ZnBeTe<sub>2</sub> (Pna2<sub>1</sub>) by r²SCAN+rVV10 → C<sub>11</sub> 102 GPa, C<sub>12</sub> 37.8 GPa, C<sub>13</sub> 25.1 GPa, C<sub>22</sub> 104 GPa, C<sub>23</sub> 25.7 GPa, C<sub>33</sub> 123 GPa
GeVMoO6 (Pc) by r²SCAN+U → C<sub>44</sub> 134 GPa, C<sub>55</sub> 133 GPa, C<sub>66</sub> 219 GPa, C<sub>15</sub> -7.7 GPa, C<sub>25</sub> 1.7 GPa, C<sub>35</sub> -3.0 GPa
rhombohedral Ca2CoWO6 (R3) by r²SCAN+U and HSE06 → C<sub>11</sub> 264 GPa, C<sub>12</sub> 134 GPa, C<sub>13</sub> 87.5 GPa, C<sub>33</sub> 149 GPa, C<sub>44</sub> 59.5 GPa, C<sub>14</sub> 5.4 GPa
Ca<sub>6</sub>Ag<sub>2</sub>N (P2<sub>1</sub>/c) by DFT-r2SCAN → C<sub>11</sub> 54.0 GPa, C<sub>12</sub> 23.0 GPa, C<sub>13</sub> 23.9 GPa, C<sub>22</sub> 38.5 GPa, C<sub>23</sub> 26.0 GPa, C<sub>33</sub> 45.2 GPa
In2Ga3P3S3 (Pmm2) by DFT-r2SCAN → C<sub>11</sub> 121 GPa, C<sub>12</sub> 13.6 GPa, C<sub>13</sub> 36.7 GPa, C<sub>22</sub> 94.5 GPa, C<sub>23</sub> 33.7 GPa, C<sub>33</sub> 78.7 GPa
CaTiPt<sub>2</sub>Zn (I-4m2) by DFT-r2SCAN → C<sub>11</sub> 129 GPa, C<sub>12</sub> 92.0 GPa, C<sub>13</sub> 104 GPa, C<sub>33</sub> 193 GPa, C<sub>44</sub> 21.7 GPa, C<sub>66</sub> 44.6 GPa
La<sub>3</sub>Ni<sub>2</sub>Cu<sub>4</sub> (C2/m) by DFT-r2SCAN → C<sub>44</sub> 10.5 GPa, C<sub>55</sub> 19.7 GPa, C<sub>66</sub> 11.8 GPa, C<sub>15</sub> -4.8 GPa, C<sub>25</sub> -18.8 GPa, C<sub>35</sub> -5.2 GPa
SrRh<sub>2</sub>Cu (R3m) by DFT-r2SCAN → C<sub>11</sub> 217 GPa, C<sub>12</sub> 91.2 GPa, C<sub>13</sub> 17.7 GPa, C<sub>33</sub> 114 GPa, C<sub>44</sub> 11.2 GPa, C<sub>14</sub> 6.3 GPa
zinc dichromate (ZnCr<sub>2</sub>O<sub>7</sub>) (P2<sub>1</sub>) by DFT-r2SCAN (remark: elastically unstable) → C<sub>11</sub> 54.9 GPa, C<sub>12</sub> 6.2 GPa, C<sub>13</sub> 20.6 GPa, C<sub>22</sub> 8.3 GPa, C<sub>23</sub> 3.7 GPa, C<sub>33</sub> 27.2 GPa
Ba<sub>3</sub>Pd<sub>2</sub>Sn<sub>4</sub> (C2/m) by DFT-r2SCAN → C<sub>11</sub> 61.1 GPa, C<sub>12</sub> 33.9 GPa, C<sub>13</sub> 27.0 GPa, C<sub>22</sub> 78.5 GPa, C<sub>23</sub> 40.4 GPa, C<sub>33</sub> 68.2 GPa
Er<sub>7</sub>Au<sub>2</sub>Te<sub>2</sub> (C2/m) by DFT-r2SCAN → C<sub>46</sub> 3.3 GPa
LuBiO<sub>2</sub> (R-3m) by DFT-r2SCAN → C<sub>11</sub> 206 GPa, C<sub>12</sub> 77.0 GPa, C<sub>13</sub> 63.6 GPa, C<sub>33</sub> 277 GPa, C<sub>44</sub> 21.1 GPa, C<sub>14</sub> -3.7 GPa
HfZrGa<sub>2</sub> (I-4m2) by DFT-r2SCAN → C<sub>11</sub> 212 GPa, C<sub>12</sub> 93.0 GPa, C<sub>13</sub> 65.7 GPa, C<sub>33</sub> 283 GPa, C<sub>44</sub> 70.9 GPa, C<sub>66</sub> 142 GPa
LaTa<sub>2</sub>Al<sub>4</sub> (I4/mmm) by DFT-r2SCAN → C<sub>11</sub> 206 GPa, C<sub>12</sub> 84.3 GPa, C<sub>13</sub> 61.4 GPa, C<sub>33</sub> 229 GPa, C<sub>44</sub> 62.0 GPa, C<sub>66</sub> 104 GPa
MnSb<sub>2</sub>F<sub>8</sub> (C2/m) by r²SCAN+U+rVV10 → C<sub>44</sub> 16.2 GPa, C<sub>55</sub> 30.6 GPa, C<sub>66</sub> 8.3 GPa, C<sub>15</sub> -0.5 GPa, C<sub>25</sub> 16.7 GPa, C<sub>35</sub> 8.8 GPa
NiIn<sub>2</sub>GeO<sub>6</sub> (R3) by r²SCAN+U and HSE06 → C<sub>11</sub> 335 GPa, C<sub>12</sub> 161 GPa, C<sub>13</sub> 108 GPa, C<sub>33</sub> 234 GPa, C<sub>44</sub> 77.5 GPa, C<sub>14</sub> 9.4 GPa
Na<sub>2</sub>Zn<sub>2</sub>Si<sub>2</sub>O<sub>7</sub> (Ama2) by DFT-r2SCAN → C<sub>44</sub> 37.1 GPa, C<sub>55</sub> 38.3 GPa, C<sub>66</sub> 32.3 GPa
LaNiSiN (P4/nmm) by DFT-r2SCAN → C<sub>11</sub> 218 GPa, C<sub>12</sub> 98.6 GPa, C<sub>13</sub> 107 GPa, C<sub>33</sub> 283 GPa, C<sub>44</sub> 80.0 GPa, C<sub>66</sub> 69.2 GPa
Mg<sub>2</sub>Cu<sub>3</sub>Ge (P6<sub>3</sub>/mmc) by DFT-r2SCAN → C<sub>11</sub> 193 GPa, C<sub>12</sub> 61.1 GPa, C<sub>13</sub> 54.8 GPa, C<sub>33</sub> 204 GPa, C<sub>44</sub> 56.2 GPa
orthorhombic NdNi4Si (Cmmm) by DFT-r2SCAN → C<sub>44</sub> 55.8 GPa, C<sub>55</sub> 88.0 GPa, C<sub>66</sub> 52.1 GPa
Ca3Au4Sn2 (C2/m) by DFT-r2SCAN → C<sub>11</sub> 86.6 GPa, C<sub>12</sub> 65.1 GPa, C<sub>13</sub> 44.5 GPa, C<sub>22</sub> 129 GPa, C<sub>23</sub> 53.0 GPa, C<sub>33</sub> 87.1 GPa
C<sub>2</sub>H<sub>8</sub>N<sub>4</sub>O<sub>4</sub>Se (P-1) by r²SCAN+rVV10 → C<sub>11</sub> 64.8 GPa, C<sub>12</sub> 10.0 GPa, C<sub>13</sub> 30.6 GPa, C<sub>22</sub> 22.8 GPa, C<sub>23</sub> 12.2 GPa, C<sub>33</sub> 38.5 GPa
Hägg carbide (Fe<sub>5</sub>C<sub>2</sub>) by DFT-r2SCAN (remark: elastically unstable) → C<sub>46</sub> -16.1 GPa
Sr<sub>2</sub>PdH<sub>4</sub> (Pnma) by DFT-r2SCAN → C<sub>44</sub> 30.5 GPa, C<sub>55</sub> 25.1 GPa, C<sub>66</sub> 32.0 GPa